DFT results

Within r²SCAN+D3(BJ), NbSn2S3Te2Se in Cm is found to have a mean distance from the Sn site to its 6 nearest neighbours of 2.840 Å.

HfSnSe2Te2 in Pm was studied in r²SCAN+D3(BJ), where its mean distance from the Sn site to its 6 nearest neighbours equals 2.855 Å.